DFT results

Calculations on In3Mg12Pd (P4/mmm, #123) with DFT-r2SCAN yield an ε_2^inter(3 eV) of 6.5 and an ε_2^inter(5 eV) of 1.4.

Calculations on AlSiSr (P-6m2, #187) with DFT-r2SCAN yield an ε_2^inter(3 eV) of 12 and an ε_2^inter(5 eV) of 6.4.